DFT results

- Pb1 Se1 [Cmcm]: HSE06 with spin-orbit coupling offset of the lowest direct bandgap above the fundamental bandgap (HSE06 hybrid functional with spin–orbit interaction) 0.06 eV, SOC-induced band gap narrowing (HSE06) 0.45 eV